Calculated properties

## magnesium cadmium selenide MgCdSe₂ (No. 39)
DFT-PBEsol results
volume of the unit cell: 868.8 Å³
number of formula units Z: 8

## CaMg9Rh2 (I41/amd)
DFT-r2SCAN results
volume of the unit cell: 1017 Å³
number of atoms in the cell: 48